## PbGe9 (space group Imm2, no. 44)
GGA-PBEsol results
volume of the conventional unit cell: 489.6 Å³
number of formula units Z: 2

## PtGeI6 (space group R-3, no. 148)
rev-vdW-DF2 results
volume of the conventional unit cell (hexagonal axes, 24 atoms): 819.6 Å³

## Pb2SrC3O9 (space group C2, no. 5)
HSE results
volume of the conventional unit cell: 445.2 Å³
number of formula units Z: 2

## Zr2I3Br3 (space group Pm)
PET-OMat-S+D3(BJ) (machine-learned potential) results
volume of the conventional unit cell: 268.5 Å³
number of formula units Z: 1

## HfZrO4 (space group P-4m2)
r²SCAN results
volume of the conventional unit cell (6 atoms): 67.18 Å³

## Ba3Sr3O2S4 (space group Cm)
r2SCAN+D3(BJ) results
volume of the conventional unit cell: 624.6 Å³
number of formula units Z: 2

## Zr3TiSb2As2 (space group P-6m2)
GGA-PBEsol results
volume of the conventional unit cell: 334.9 Å³
number of formula units Z: 2
volume per atom: 20.93 Å³

## Ga3AlN3Sb (space group P3m1)
r²SCAN results
volume of the conventional unit cell (8 atoms): 122.5 Å³
volume per atom: 15.31 Å³

## GeTa3C3Sn (space group Amm2, no. 38)
HSE results
volume of the conventional unit cell (Z = 2): 267.8 Å³

## Cs2Mg2Zn6As5P (space group Fmm2)
r²SCAN results
volume of the conventional unit cell: 1521 Å³
number of atoms in the cell: 64

## GaNiSi (space group P4/nmm, no. 129)
r²SCAN results
volume of the conventional unit cell: 82.80 Å³
number of atoms in the cell: 6

## cubic hafnium dioxide (space group Fm-3m, no. 225)
HSE results
volume of the conventional unit cell: 129.2 Å³
number of atoms in the cell: 12